[hybrid DFT (HSE06)] PbNi2F6 (P-31m, No. 162): HSE06 maximum zone-center phonon frequency without the non-analytical term correction = 454 cm-1, HSE06 I_IR of the most intense line = 980 km/mol per formula unit, ΣI_IR/V (all modes, HSE06) = 17.62 km/mol per Å³, fraction of the total IR intensity in the strongest line (HSE06) = 43 %, HSE06 frequency of the most intense IR mode = 345 cm-1